| formula | space group | system | functional | remark | result |
|---|---|---|---|---|---|
| LaIrO3 | Pnma, #62 | - | r2SCAN meta-GGA | - | average Bader volume per La atom 17.0 Å^3; average Bader volume per Ir atom 13.3 Å^3; average Bader volume per O atom 11.1 Å^3 |
| K3VO(CO3)(O2)2 | Cm, #8 | - | r2SCAN meta-GGA | - | static εr 6.7 |
| zinc blende BAs | - | complex of Be on the B site and Si on the B site (BeB–SiB) | HSE06 hybrid DFT | - | E_bind for (Be_B–Si_B)[0] formed from Be_B[-] + Si_B[+] (positive if bound) 0.49 eV |
| Ba2HgO2Br2 | C2/m, #12 | - | r2SCAN+rVV10 shifted to the HSE06 gap | - | photon energy hν at the 1 per micron onset of direct absorption 5.22 eV; calculated onset energy in excess of the band gap Eg 0.24 eV; photon energy hν at the 10 per micron onset of direct absorption 5.59 eV; direct absorption coefficient at 589 nm 0.00 per μm; ideal PCE at 0.5 μm absorber thickness (direct transitions only) 0.0 % |
| YBi2Cu3O6 | C2/m, #12 | - | GGA-PBEsol | doubtful: the cell and its end members may not have kept one structure | mixing energy relative to YCuO2 and BiCuO2 in the R-3m structure -10.42 meV per atom |
| Ti3CoPt2Si3 | P3m1 | +1% biaxial strain in the (0001) plane | OFR2 | - | calculated bandgap 0.00 eV |
| Rb3SbS4 | Pnma, #62 | - | HSE06 hybrid DFT | - | calculated bandgap 3.27 eV |
| KCeF4 | Pnma | - | r2SCAN+U | - | b-axis hole mass mh,b 17 mₑ |
| Bi2SiO5 | Cmc21, #36 | - | evGW0@r2SCAN | - | calculated bandgap 4.04 eV |
| BaMgAu2Zn | F222, #22 | - | rVV10 | - | DOS near EF (about ±0.4 eV) 0.454 states/eV per atom |
| BaAg8Te6 | R-3, #148 | - | r2SCAN+rVV10 | - | electronic DOS at the Fermi energy 0.58 per eV per atom |
| Bi2O2S | I4/mmm, #139 | - | r2SCAN meta-GGA | - | energy above the convex hull 0.0 meV per atom; E_coh 3.68 eV per atom; crystal density 9.03 g/cc; ΔHf (incl. SOC) -0.858 eV per atom |
| ZrGeO4 | Cmmm, #65 | - | GGA-PBEsol | - | electron effective mass m* 0.37 mₑ |
| calcite-type InBO3 | R-3c, #167 | C on the O site (CO) | HSE06 hybrid DFT | further charges may be stable | (0/-) thermodynamic transition level above the valence band edge 3.29 eV; (0/-) thermodynamic transition level below the conduction band edge 1.41 eV |
| ScTiMo2C3 | Cm, #8 | - | r2SCAN meta-GGA | - | shear modulus G 115 GPa; elastic modulus (E) 288 GPa; Poisson's coefficient ν 0.25; crystal density 6.25 g/cc; bulk modulus −V(∂P/∂V) 192 GPa; Ranganathan–Ostoja-Starzewski anisotropy index 0.20 |
| NiPd3O4 | Pnnm | - | r2SCAN+U | - | ΔEf -0.77 eV per atom |
| Pb3In2Cl8 | C2/m, #12 | - | HSE06 hybrid DFT | - | calculated bandgap 2.85 eV |
| Ce20BiO42 | P-3, #147 | - | HSE06 hybrid DFT | - | calculated bandgap 0.78 eV |
| SrZnCu2As2 | P-3m1, #164 | - | r2SCAN meta-GGA | - | V/N 18.3 Å³/atom |
| V3Co | Pm-3n | - | r2SCAN meta-GGA | - | average Bader volume per V atom 11.0 Å^3; average Bader volume per Co atom 16.1 Å^3 |
| Mg2Ir5GaB2 | P4/mbm, #127 | neutral Ir vacancy (VIr), site 8j at 0.07 0.21 0.5, Ir-rich | r2SCAN meta-GGA | - | E_form 1.96 eV |
| TiAuGa | P63/mmc | - | r2SCAN meta-GGA | - | N_3d(EF) of Ti in states/(eV·Ti atom) 1.24; N_5d(EF) of Au in states/(eV·Au atom) 0.11; N_4s(EF) of Ga in states/(eV·Ga atom) 0.008; N_4p(EF) of Ga in states/(eV·Ga atom) 0.18 |
| Cmcm Gd3NbO7(010) covered by F-43m BN(110) | - | - | r2SCAN+rVV10 with HSE06 band edges | 4f levels left out | hole barrier from BN into Gd3NbO7 -0.50 eV; electron barrier from Gd3NbO7 into BN 1.03 eV |
| Sc2CoAg | P4/mmm | - | r2SCAN meta-GGA | - | ΔEf -0.32 eV per atom |
| Fm-3m LaH2(110) on Pm-3m LaMg(110) | - | - | r2SCAN+rVV10 | - | separation work 1.50 J/m^2; shortest interfacial contact distance 2.43 angstrom; ΔΦ (LaH2 relative to LaMg) -1.61 eV |
| Tl2UCl5F | Cm, #8 | - | r2SCAN+rVV10 | - | local magnetic moment on U 1.59 Bohr magnetons |
| Y12Fe5C15 | P-62m, #189 | - | r2SCAN meta-GGA | - | nearest-neighbour spacing d(C–C) 1.34 angstrom; shortest Fe–C distance 1.77 angstrom; shortest Y–C distance 2.39 angstrom |
| Hf2ZrNi4Bi4 | I-42m | at 600 K | r2SCAN meta-GGA | - | wavenumber below which vibrational modes carry 50% of the heat current 40 1/cm; wavenumber below which vibrational modes carry 90% of the heat current 103 1/cm |
| Ta3MgN | Cmcm, #63 | - | GGA-PBEsol | - | lowest zone-center optical phonon frequency (negative if imaginary) 69.12 1/cm |
| La2AsSe | R-3m, #166 | - | r2SCAN meta-GGA | - | electron-phonon resistivity at 300 K 19.5 μΩ-cm |
| AuCrS4 | P2/m, #10 | at 600 K | r2SCAN meta-GGA | - | κL along a 4.8 W m⁻¹ K⁻¹; κL,b 21 W m⁻¹ K⁻¹; κ_lat (c axis) 5.9 W m⁻¹ K⁻¹ |
| zirconium hafnium tantalum oxide glass (Zr0.76Hf0.14Ta0.1O2.05) | - | - | r2SCAN+rVV10 | a learned potential made the glass | ⟨Z*⟩ of Hf 5.07 e; ⟨Z*⟩ of O -2.57 e; ⟨Z*⟩ of Ta 6.01 e; ⟨Z*⟩ of Zr 5.21 e |